Calculated properties

crystal	symmetry	functional	result
AsGe2P3Zn2	C2	r2SCAN+rVV10	bulk modulus 83 GPa
Ag4LaSc5	P4/mmm	DFT-r2SCAN	electrons per atom (filled shells, Ag 4d) 9.7; band centre from the Fermi level (filled shells, Ag 4d) -5.35 eV
RhSnSr	P4/nmm	DFT-r2SCAN	lowest optical phonon at the zone centre (negative if imaginary) 80.37 cm⁻¹
Nb2RhTa2	I4/mmm	DFT-r2SCAN	field gradient Vzz (Ta) 2.97 ×10²¹ V/m²; field gradient's asymmetry (Ta) 0.00; quadrupole coupling size (Ta) 227 MHz; highest NQR line (Ta) 48.7 MHz; field gradient Vzz (Nb) 4.36 ×10²¹ V/m²; field gradient's asymmetry (Nb) 0.00